First-principles data

crystal  space group  theory  color coordinate L*  redness (a*)  b* (CIELAB color)  C*ab
cubic intermetallic VMnIrAl  F-43m, #216  r2SCAN  84  -1  3  3
Sr3Mg7Zn2  R-3m  r2SCAN  87  1  6  6
orthorhombic scandium tungsten silicide (Sc2W4Si5)  Ibam, #72  r2SCAN  76  1  2  2
cubic intermetallic LaAgZnIn  F-43m, #216  r2SCAN  82  2  11  11
tetragonal intermetallic Rh2TiAl  I4/mmm, #139  r2SCAN  75  -1  0.00  1
tetragonal intermetallic ScAg4  I4/m, #87  r2SCAN  80  -2  7  7
orthorhombic strontium silver antimonide (SrAgSb2)  Pnma, #62  r²SCAN+rVV10  70  -5  12  13
monoclinic intermetallic Sr3Ni4Ga2  C2/m, #12  r2SCAN  77  1  1  2
tetragonal intermetallic MoNi2Ir  I-4m2, #119  r2SCAN  83  0.00  -3  3
Pt2AuZn6  Immm  r2SCAN  89  -1  7  7
tetragonal AcCu2GeSi  I4mm, #107  r2SCAN  74  0.00  0.00  0.00
Ti2Ni9In  P4/mmm  r2SCAN  84  3  1  3